Calculated properties

1. ScRuCuZn (Pmmm): r²SCAN imaginary part of the dielectric constant due to interband transitions at 3 eV 18, imaginary part of the dielectric constant due to interband transitions at 5 eV 8.1
2. Sc2NiAs (Amm2): r²SCAN imaginary part of the dielectric constant due to interband transitions at 3 eV 10, imaginary part of the dielectric constant due to interband transitions at 5 eV 8.6
3. tetragonal Fe₃Ni₄Al (I4/mmm, no. 139): r²SCAN imaginary part of the dielectric constant due to interband transitions at 0.5 eV 37, imaginary part of the dielectric constant due to interband transitions at 0.75 eV 28, imaginary part of the dielectric constant due to interband transitions at 1 eV 23, imaginary part of the dielectric constant due to interband transitions at 1.25 eV 20, imaginary part of the dielectric constant due to interband transitions at 1.5 eV 20, imaginary part of the dielectric constant due to interband transitions at 2 eV 25
4. monoclinic Ca₂Ni₂Ir (C2/c, no. 15): r²SCAN imaginary part of the dielectric constant due to interband transitions at 3 eV 11, imaginary part of the dielectric constant due to interband transitions at 5 eV 4.7
5. tetragonal La₅NiAg₄ (P4/mmm, no. 123): r²SCAN imaginary part of the dielectric constant due to interband transitions at 3 eV 9.5, imaginary part of the dielectric constant due to interband transitions at 5 eV 5.7
6. Zr2Ni6Cu (C2/m): r²SCAN imaginary part of the dielectric constant due to interband transitions at 3 eV 17, imaginary part of the dielectric constant due to interband transitions at 5 eV 8.5
7. tetragonal Ta₆CrPt (I4/mmm, no. 139): r²SCAN imaginary part of the dielectric constant due to interband transitions at 3 eV 16, imaginary part of the dielectric constant due to interband transitions at 5 eV 11
8. tetragonal Sc₄Si₂N (I4/mmm, no. 139): r²SCAN imaginary part of the dielectric constant due to interband transitions at 0.5 eV 29, imaginary part of the dielectric constant due to interband transitions at 0.75 eV 21, imaginary part of the dielectric constant due to interband transitions at 1 eV 16, imaginary part of the dielectric constant due to interband transitions at 1.25 eV 13, imaginary part of the dielectric constant due to interband transitions at 1.5 eV 15, imaginary part of the dielectric constant due to interband transitions at 2 eV 18
9. La5Ni6 (Cmmm): r²SCAN imaginary part of the dielectric constant due to interband transitions at 3 eV 14, imaginary part of the dielectric constant due to interband transitions at 5 eV 5.6
10. rhombohedral La₂BiSe (R3̄m, no. 166): r2SCAN+rVV10 imaginary part of the dielectric constant due to interband transitions at 0.5 eV 20, imaginary part of the dielectric constant due to interband transitions at 0.75 eV 7.5, imaginary part of the dielectric constant due to interband transitions at 1 eV 3.3, imaginary part of the dielectric constant due to interband transitions at 1.25 eV 2.1, imaginary part of the dielectric constant due to interband transitions at 1.5 eV 3.8, imaginary part of the dielectric constant due to interband transitions at 2 eV 5.5
11. orthorhombic Y₂Zn (Pnma, no. 62): r²SCAN imaginary part of the dielectric constant due to interband transitions at 0.5 eV 50, imaginary part of the dielectric constant due to interband transitions at 0.75 eV 50, imaginary part of the dielectric constant due to interband transitions at 1 eV 40, imaginary part of the dielectric constant due to interband transitions at 1.25 eV 29, imaginary part of the dielectric constant due to interband transitions at 1.5 eV 29, imaginary part of the dielectric constant due to interband transitions at 2 eV 17
12. orthorhombic HfZrNi (Fmmm, no. 69): r²SCAN imaginary part of the dielectric constant due to interband transitions at 3 eV 13, imaginary part of the dielectric constant due to interband transitions at 5 eV 6.8
13. Y2Pd5Au5 (C2/m): r²SCAN imaginary part of the dielectric constant due to interband transitions at 0.5 eV 61, imaginary part of the dielectric constant due to interband transitions at 0.75 eV 38, imaginary part of the dielectric constant due to interband transitions at 1 eV 27, imaginary part of the dielectric constant due to interband transitions at 1.25 eV 24, imaginary part of the dielectric constant due to interband transitions at 1.5 eV 21, imaginary part of the dielectric constant due to interband transitions at 2 eV 18
14. Ta3Mo2Au (P4/mmm): r²SCAN imaginary part of the dielectric constant due to interband transitions at 0.5 eV 51, imaginary part of the dielectric constant due to interband transitions at 0.75 eV 36, imaginary part of the dielectric constant due to interband transitions at 1 eV 32, imaginary part of the dielectric constant due to interband transitions at 1.25 eV 31, imaginary part of the dielectric constant due to interband transitions at 1.5 eV 29, imaginary part of the dielectric constant due to interband transitions at 2 eV 32
15. rhombohedral In₂Sn (R3̄m, no. 166): r²SCAN imaginary part of the dielectric constant due to interband transitions at 0.5 eV 56, imaginary part of the dielectric constant due to interband transitions at 0.75 eV 70, imaginary part of the dielectric constant due to interband transitions at 1 eV 91, imaginary part of the dielectric constant due to interband transitions at 1.25 eV 49, imaginary part of the dielectric constant due to interband transitions at 1.5 eV 43, imaginary part of the dielectric constant due to interband transitions at 2 eV 26
16. orthorhombic Hf₅NbRu₆ (Immm, no. 71): r²SCAN imaginary part of the dielectric constant due to interband transitions at 0.5 eV 50, imaginary part of the dielectric constant due to interband transitions at 0.75 eV 36, imaginary part of the dielectric constant due to interband transitions at 1 eV 28, imaginary part of the dielectric constant due to interband transitions at 1.25 eV 24, imaginary part of the dielectric constant due to interband transitions at 1.5 eV 20, imaginary part of the dielectric constant due to interband transitions at 2 eV 24
17. SrIrGe (P-6m2): r²SCAN imaginary part of the dielectric constant due to interband transitions at 0.5 eV 29, imaginary part of the dielectric constant due to interband transitions at 0.75 eV 9.4, imaginary part of the dielectric constant due to interband transitions at 1 eV 4.7, imaginary part of the dielectric constant due to interband transitions at 1.25 eV 3.3, imaginary part of the dielectric constant due to interband transitions at 1.5 eV 9.0, imaginary part of the dielectric constant due to interband transitions at 2 eV 14
18. rhombohedral NiIrTe₆ (R3̄, no. 148): r²SCAN imaginary part of the dielectric constant due to interband transitions at 3 eV 15, imaginary part of the dielectric constant due to interband transitions at 5 eV 5.2
19. rhombohedral Ta₁₂V (R3̄m, no. 166): r²SCAN imaginary part of the dielectric constant due to interband transitions at 0.5 eV 76, imaginary part of the dielectric constant due to interband transitions at 0.75 eV 53, imaginary part of the dielectric constant due to interband transitions at 1 eV 43, imaginary part of the dielectric constant due to interband transitions at 1.25 eV 40, imaginary part of the dielectric constant due to interband transitions at 1.5 eV 41, imaginary part of the dielectric constant due to interband transitions at 2 eV 33
20. orthorhombic Ba₅Cd₂Sb₅F (Cmcm, no. 63): r2SCAN+rVV10 imaginary part of the dielectric constant due to interband transitions at 0.5 eV 0.57, imaginary part of the dielectric constant due to interband transitions at 0.75 eV 0.45, imaginary part of the dielectric constant due to interband transitions at 1 eV 1.1, imaginary part of the dielectric constant due to interband transitions at 1.25 eV 1.4, imaginary part of the dielectric constant due to interband transitions at 1.5 eV 2.7, imaginary part of the dielectric constant due to interband transitions at 2 eV 7.1
21. tetragonal YFePt₆ (P4/mmm, no. 123): r²SCAN imaginary part of the dielectric constant due to interband transitions at 0.5 eV 36, imaginary part of the dielectric constant due to interband transitions at 0.75 eV 42, imaginary part of the dielectric constant due to interband transitions at 1 eV 41, imaginary part of the dielectric constant due to interband transitions at 1.25 eV 38, imaginary part of the dielectric constant due to interband transitions at 1.5 eV 40, imaginary part of the dielectric constant due to interband transitions at 2 eV 33
22. Zr4C3N (Pm-3m): r²SCAN imaginary part of the dielectric constant due to interband transitions at 0.5 eV 26, imaginary part of the dielectric constant due to interband transitions at 0.75 eV 19, imaginary part of the dielectric constant due to interband transitions at 1 eV 9.5, imaginary part of the dielectric constant due to interband transitions at 1.25 eV 7.7, imaginary part of the dielectric constant due to interband transitions at 1.5 eV 8.7, imaginary part of the dielectric constant due to interband transitions at 2 eV 9.1
23. tetragonal Sr₂Pt₃CuAl₄ (P4̄m2, no. 115): r²SCAN imaginary part of the dielectric constant due to interband transitions at 3 eV 4.2, imaginary part of the dielectric constant due to interband transitions at 5 eV 5.1
24. Y2ZrPt2 (P4/mbm): r²SCAN imaginary part of the dielectric constant due to interband transitions at 3 eV 11, imaginary part of the dielectric constant due to interband transitions at 5 eV 9.5